tetragonal Ta5Ge3 in I4/mcm, no. 140; r2SCAN; volume of the conventional unit cell (32 atoms) 529.0 Å³
orthorhombic Mn2Lu in Cmcm, no. 63; r2SCAN; volume of the conventional unit cell (24 atoms) 439.2 Å³; volume per atom 18.30 Å³
cubic perovskite PdCaH3; PBE; volume of the conventional unit cell (5 atoms) 51.37 Å³
sodium metaphosphate-I; r2SCAN; conventional cell volume (60 atoms) 799.2 Å³
monoclinic YNaP4O12 in P21/c, no. 14; r2SCAN; unit cell volume 906.5 Å³; number of atoms in the cell 72
Co4SiGe in P21/m; SevenNet-l3i5 (machine-learned potential); cell volume V 133.9 Å³; number of atoms in the cell 12
Cd4SbAsCl2 in I-4; PBEsol; cell volume (16 atoms) 484.4 Å³
rutile TiO2 in P42/mnm; PBE; volume of the unit cell (Z = 2) 64.15 Å³; volume per atom 10.69 Å³
tetragonal AgCu4 in P4/nmm, no. 129; r2SCAN; volume of the unit cell (10 atoms) 126.5 Å³
Ca2NiPt3 in R-3m; HISS; conventional cell volume (hexagonal axes) 318.4 Å³; number of atoms in the cell 18
Hf6HgBiPb in P-6; PBEsol; unit-cell volume 198.1 Å³; number of atoms in the cell 9; volume per atom 22.01 Å³
In3GaAs2Sb2 in Pmm2; PBEsol; volume of the conventional unit cell 239.0 Å³; number of formula units Z 1
InGaAl3P5 in Imm2; r2SCAN; unit-cell volume (20 atoms) 428.9 Å³
tetragonal InPbLi2 in P4/mmm, no. 123; PBE+D3; volume of the conventional unit cell 80.72 Å³; number of atoms in the cell 4
monoclinic TeBr3 in Cm, no. 8; PET-MAD-S 1.6+D3(BJ) (machine-learned potential); unit cell volume (16 atoms) 539.8 Å³
monoclinic titanium trisulfide (TiS3) in P21/m, no. 11; r²SCANh; unit cell volume (Z = 2) 153.6 Å³
double perovskite Sr2AlTaO6 in Fm-3m; PBEsol; cell volume V 469.0 Å³; number of atoms in the cell 40
CeIr2Ge2 in P4/nmm; PBEsol; cell volume V 177.9 Å³; number of formula units Z 2
tetragonal CuPd4Ni4 in I4mm, no. 107; r2SCAN; volume of the unit cell 228.8 Å³; number of formula units Z 2
CuCd2GaTe4 in I-4; r²SCAN+rVV10; unit-cell volume 488.0 Å³; number of atoms in the cell 16; volume per atom 30.50 Å³
monoclinic Ta2TiTe6 in C2/m, no. 12; r²SCAN+rVV10; unit cell volume (Z = 2) 499.5 Å³
orthorhombic Zn5CdS6 in Amm2, no. 38; SevenNet-0+D3(BJ) (machine-learned potential); unit cell volume 522.0 Å³; number of atoms in the cell 24
trigonal Al3In2ScN6 in P3m1, no. 156; r2SCAN; cell volume V 153.5 Å³; number of atoms in the cell 12
tetragonal Sr3BN3 in P4/mmm, no. 123; r2SCAN; unit cell volume 122.8 Å³; number of atoms in the cell 7
In3P2As in I-4m2; GFN1-xTB (tight binding); unit cell volume 324.5 Å³; number of atoms in the cell 12
L12 PdNi3; EAM (force field); unit cell volume 48.07 Å³; number of atoms in the cell 4
BaIrTe3 in P21/c; r2SCAN; unit-cell volume 2681 Å³; number of formula units Z 16
cubic Co3V3C in Fd-3m, no. 227; PBE; unit cell volume (Z = 16) 1222 Å³; volume per atom 10.91 Å³
orthorhombic Mg4Sr in Fmmm, no. 69; HSE06; cell volume (Z = 4) 602.9 Å³
orthorhombic In5Al3O12 in Imm2, no. 44; r2SCAN; cell volume V 466.9 Å³; number of formula units Z 2
tetragonal Ti2Ca2SrO7 in I4/mmm, no. 139; r²SCANh; unit-cell volume 291.1 Å³; number of atoms in the cell 24
Ag2B2Te2SSe in C2; HSE06; unit cell volume 329.5 Å³; number of formula units Z 2; volume per atom 20.60 Å³